Bi6LaCa in P4/mmm, No. 123 was studied in r²SCAN+rVV10, where its occupation n_5d per La atom equals 2.1, its occupation n_4f per La atom equals 0.2, its occupied La 4f band center relative to the Fermi level equals -1.12 eV, its occupation n_6s per Bi atom equals 1.9, its occupied Bi 6s band center relative to the Fermi level equals -10.92 eV and its occupation n_6p per Bi atom equals 3.3.
MgB4O7 in Cmcm was studied in DFT (r2SCAN), where its Pugh's ductility index (B/G) equals 1.61, its longitudinal sound velocity vL equals 11.1 km/s, its shear-wave speed cs equals 6.47 km/s, its average elastic wave velocity vm equals 7.17 km/s, its θD equals 1089 K and its amorphous limit of the lattice thermal conductivity equals 3.5 W m-1 K-1.
Within hybrid DFT (HSE06), a (10-1)-oriented surface of double perovskite TaInSr2O6 (outermost layer O, subsurface O and O, from the bulk band edges) is found to have an E_vac − E_VBM of 7.39 eV.
Within dielectric-dependent PBE0, the a-Si0.9P0.1O2.05/4H-SiC interface (remark: a learned potential made the glass) is found to have a calculated Eg,ins of 9.717 eV.
Sr3Pt3Zn8 in Immm was studied in DFT (r2SCAN), where its N(EF) equals 0.41 per eV per atom.
Ga2Se5 in C2 was studied in DFT (r2SCAN), where its E_form equals -0.47 eV atom⁻¹.
AlRh3Fe2 in Cmmm, No. 65 was studied in DFT (r2SCAN), where its total magnetic moment per atom equals 1.46 μ_B/atom.
Within DFT (r2SCAN), ZnAg3O2 in P31m, No. 157 is found to have a theoretical density of 8.22 g cm⁻³, a cohesive energy of 3.20 eV atom⁻¹ and a density of states at the Fermi energy of 0.191 per eV per atom.
Pb2HfPd9 in P-3m1, No. 164 was studied in DFT (r2SCAN), where its density of electronic states g(E) within roughly 0.4 eV on either side of the Fermi level equals 0.219 states/eV per atom.
Within DFT (r2SCAN), Fe4Ti2HfAs4 in Pm, No. 6 is found to have a Drude plasma frequency of 1.11 eV, a vF,rms of 1.36 ×10⁵ m/s, an electrical resistivity times electron MFP of 58.2 ×10⁻¹⁶ Ω m², a minimum plasma energy ħω_p of 0.89 eV, a maximum plasma frequency of 1.30 eV and a ρλ product along the best axis of 44.5 ×10⁻¹⁶ Ω m².
Within DFT (r2SCAN), Bi2PdFeZr2 in I-42d, No. 122 is found to have a cohesive energy of 4.53 eV atom⁻¹, a theoretical density of 9.96 g cm⁻³ and a DFT+SOC formation energy of -0.366 eV atom⁻¹.
the Y5Si3/Si (001) interface, with Ga segregated at the interface was studied in DFT (r2SCAN), where its interface energy per unit area equals 0.22 J/m2.
Within r²SCAN+rVV10, GaSiAsS in P3m1, No. 156 (at 600 K) is found to have a lattice contribution to the thermal conductivity of 14 W m-1 K-1, a monoisotopic lattice thermal conductivity of 14 W m-1 K-1, a polycrystalline lattice thermal conductivity (100 nm grain size) of 7.9 W m-1 K-1, a lattice heat diffusivity of 7.7 mm²/s, a CV per unit volume of 1.79 MJ/(m³ K) and an anharmonic linewidth/frequency (heat-capacity-weighted, %) of 1.4.
Sn2Si3C4Ge in R3m was studied in DFT (r2SCAN), where its lowest zone-center optical phonon frequency (negative if imaginary) equals 68.75 1/cm.
Within HSE06+D3, Ho2S3 in Pnma, No. 62 is found to have an E_form of -2.44 eV atom⁻¹.
Zn3CdMg2Te6 in P3m1, No. 156 (+0.8% biaxial strain in the (0001) plane) was studied in DFT (r2SCAN), where its lowest zone-center optical phonon frequency (negative if imaginary) equals 22.13 1/cm, its orientationally averaged electronic relative permittivity εr,∞ equals 6.737 and its isotropically averaged refractive index n(λ → ∞) equals 2.595.
Pt2CrV in P4/mmm, No. 123 was studied in DFT (r2SCAN), where its shortest Cr–Pt bond length equals 2.72 Å and its shortest V–Pt bond length equals 2.72 Å.
PbCaSr2O in P4/mmm, No. 123 was studied in DFT (r2SCAN), where its compression modulus equals 50 GPa.
Al7AgCa2 in P4mm, No. 99 was studied in DFT (r2SCAN), where its shear modulus equals 43.6 GPa, its Young's modulus equals 107 GPa, its Poisson's ratio equals 0.23, its theoretical density equals 3.04 g cm⁻³, its bulk modulus equals 66.1 GPa and its universal anisotropy index A^U equals 0.24.
MgIn2Se2S2 in P1 was studied in r²SCAN+D3(BJ), where its orientationally averaged electronic relative permittivity εr,∞ equals 5.339 and its isotropically averaged refractive index n(λ → ∞) equals 2.311.
Within r²SCAN+U, Mo2CrRbO8 in P-3m1, No. 164 is found to have an E_form of -2.13 eV atom⁻¹.
Al on Sn's site in Ruddlesden-Popper Ba2SnO4 in I4/mmm (in the growth that favours it most) was studied in r²SCAN with HSE06 band edges (remark: further charges may be stable), where its midgap formation energy equals 0.40 eV.
The (101) surface of SrSc2In3 in P4/mmm (13.8 Å film) was studied in DFT (r2SCAN), where its work function equals 3.37 eV.
Within DFT (PBEsol), the (010) surface of BaSnS3 in Pnma (3.9 Å film) is found to have a calculated smallest valence-to-conduction band gap at the same k-point of 2.639 eV.